First-principles data

compound, space group, theory, remark, result
Sr3CrN3, "P63/m, no. 176", r²SCAN+SOC, "The undoped crystal's own electrons and holes change the coefficient by 10 μV/K or more up to 10²⁰ per cm³ at 300 K, up to 10²¹ at 600 K and up to 10²¹ at 900 K, and the second set's often at heavier doping and lower temperature too. Those values, of which some even have their sign reversed, hang on the overlap, and on giving electrons and holes the same relaxation time. r2SCAN can close a real gap. HSE06 gives these bands no gap", undoped conductivity over relaxation time (300 K) 34 ×10¹⁸ per Ω m s; undoped conductivity over relaxation time (600 K) 34 ×10¹⁸ per Ω m s; undoped conductivity over relaxation time (900 K) 33 ×10¹⁸ per Ω m s
BaMg2Bi2, "P-3m1, no. 164", r²SCAN+SOC, "The undoped crystal's own electrons and holes change the coefficient by 10 μV/K or more up to 10¹⁸ per cm³ at 600 K and up to 10¹⁹ at 900 K, and the second set's often at heavier doping and lower temperature too. Those values hang on the gap, and on giving electrons and holes the same relaxation time. r2SCAN usually makes a gap too narrow. HSE06 gives these bands a gap of 0.50 eV", undoped conductivity over relaxation time (300 K) 0.00012 ×10¹⁸ per Ω m s; undoped conductivity over relaxation time (600 K) 0.050 ×10¹⁸ per Ω m s; undoped conductivity over relaxation time (900 K) 0.48 ×10¹⁸ per Ω m s
Ag2Se, Pnma, r²SCAN+SOC, "The undoped crystal's own electrons and holes change the coefficient by 10 μV/K or more up to 10¹⁹ per cm³ at 300 K, up to 10²⁰ at 600 K and up to 10²⁰ at 900 K, and the second set's often at heavier doping and lower temperature too. Those values hang on the gap, and on giving electrons and holes the same relaxation time. r2SCAN usually makes a gap too narrow. HSE06 gives these bands a gap of 0.28 eV", "undoped conductivity over relaxation time (a, 300 K) 1.0 ×10¹⁸ per Ω m s; undoped conductivity over relaxation time (a, 600 K) 5.2 ×10¹⁸ per Ω m s; undoped conductivity over relaxation time (a, 900 K) 11 ×10¹⁸ per Ω m s; undoped conductivity over relaxation time (b, 300 K) 0.91 ×10¹⁸ per Ω m s; undoped conductivity over relaxation time (b, 600 K) 3.8 ×10¹⁸ per Ω m s; undoped conductivity over relaxation time (b, 900 K) 7.2 ×10¹⁸ per Ω m s"
SrYCuTe3, "Cmcm, no. 63", r²SCAN+SOC, "The undoped crystal's own electrons and holes change the coefficient by 10 μV/K or more up to 10¹⁹ per cm³ at 900 K, and the second set's often at heavier doping and lower temperature too. Those values hang on the gap, and on giving electrons and holes the same relaxation time. r2SCAN usually makes a gap too narrow. HSE06 gives these bands a gap of 0.97 eV", "undoped conductivity over relaxation time (a, 600 K) 0.0087 ×10¹⁸ per Ω m s; undoped conductivity over relaxation time (a, 900 K) 0.14 ×10¹⁸ per Ω m s; undoped conductivity over relaxation time (b, 600 K) 0.0033 ×10¹⁸ per Ω m s; undoped conductivity over relaxation time (b, 900 K) 0.054 ×10¹⁸ per Ω m s; undoped conductivity over relaxation time (c, 600 K) 0.0048 ×10¹⁸ per Ω m s; undoped conductivity over relaxation time (c, 900 K) 0.073 ×10¹⁸ per Ω m s"
CaGe3S4, Cmcm, r²SCAN+SOC, "The undoped crystal's own electrons and holes change the coefficient by 10 μV/K or more up to 10¹⁸ per cm³ at 900 K, and the second set's often at heavier doping and lower temperature too. Those values hang on the gap, and on giving electrons and holes the same relaxation time. r2SCAN usually makes a gap too narrow. HSE06 gives these bands a gap of 1.10 eV", "undoped conductivity over relaxation time (a, 600 K) 0.00065 ×10¹⁸ per Ω m s; undoped conductivity over relaxation time (a, 900 K) 0.021 ×10¹⁸ per Ω m s; undoped conductivity over relaxation time (b, 600 K) 0.0013 ×10¹⁸ per Ω m s; undoped conductivity over relaxation time (b, 900 K) 0.035 ×10¹⁸ per Ω m s; undoped conductivity over relaxation time (c, 600 K) 0.0042 ×10¹⁸ per Ω m s; undoped conductivity over relaxation time (c, 900 K) 0.094 ×10¹⁸ per Ω m s"
Sr4N2S, "Cmcm, no. 63", HSE06+SOC, -, undoped conductivity over relaxation time (900 K) 0.0018 ×10¹⁸ per Ω m s
Bi2Ge2Te5, R3m, HSE06+SOC, -, "undoped conductivity over relaxation time (a, 300 K) 6.8 ×10¹⁸ per Ω m s; undoped conductivity over relaxation time (a, 600 K) 11 ×10¹⁸ per Ω m s; undoped conductivity over relaxation time (a, 900 K) 15 ×10¹⁸ per Ω m s"
LaAgSb2, "P4/nmm, no. 129", r²SCAN+SOC, "The undoped crystal's own electrons and holes change the coefficient by 10 μV/K or more up to 10²¹ per cm³ at 300 K, up to 10²¹ at 600 K and up to 10²¹ at 900 K, and the second set's often at heavier doping and lower temperature too. Those values, of which some even have their sign reversed, hang on the overlap, and on giving electrons and holes the same relaxation time. r2SCAN can close a real gap", "undoped conductivity over relaxation time (a, 300 K) 510 ×10¹⁸ per Ω m s; undoped conductivity over relaxation time (a, 600 K) 490 ×10¹⁸ per Ω m s; undoped conductivity over relaxation time (a, 900 K) 490 ×10¹⁸ per Ω m s; undoped conductivity over relaxation time (c, 300 K) 20 ×10¹⁸ per Ω m s"
YbMg2Bi2, "P-3m1, no. 164", r²SCAN+SOC, "The undoped crystal's own electrons and holes change the coefficient by 10 μV/K or more up to 10²¹ per cm³ at 300 K, up to 10²¹ at 600 K and up to 10²¹ at 900 K, and the second set's often at heavier doping and lower temperature too. Those values, of which some even have their sign reversed, hang on the overlap, and on giving electrons and holes the same relaxation time. r2SCAN can close a real gap; The holes are so heavy that they may hop rather than move in bands, which the calculation assumes", "undoped conductivity over relaxation time (a, 300 K) 32 ×10¹⁸ per Ω m s; undoped conductivity over relaxation time (a, 600 K) 67 ×10¹⁸ per Ω m s; undoped conductivity over relaxation time (a, 900 K) 100 ×10¹⁸ per Ω m s; undoped conductivity over relaxation time (c, 300 K) 7.1 ×10¹⁸ per Ω m s; undoped conductivity over relaxation time (c, 600 K) 13 ×10¹⁸ per Ω m s; undoped conductivity over relaxation time (c, 900 K) 20 ×10¹⁸ per Ω m s"
Y3Ag3SnS8, "R-3m, no. 166", r²SCAN+SOC, "The undoped crystal's own electrons and holes change the coefficient by 10 μV/K or more up to 10¹⁹ per cm³ at 600 K and up to 10²⁰ at 900 K, and the second set's often at heavier doping and lower temperature too. Those values, of which some even have their sign reversed, hang on the gap, and on giving electrons and holes the same relaxation time. r2SCAN usually makes a gap too narrow. HSE06 gives these bands a gap of 1.05 eV", "undoped conductivity over relaxation time (a, 300 K) 0.00072 ×10¹⁸ per Ω m s; undoped conductivity over relaxation time (a, 600 K) 0.15 ×10¹⁸ per Ω m s; undoped conductivity over relaxation time (a, 900 K) 1.1 ×10¹⁸ per Ω m s; undoped conductivity over relaxation time (c, 300 K) 0.00035 ×10¹⁸ per Ω m s; undoped conductivity over relaxation time (c, 600 K) 0.066 ×10¹⁸ per Ω m s; undoped conductivity over relaxation time (c, 900 K) 0.45 ×10¹⁸ per Ω m s"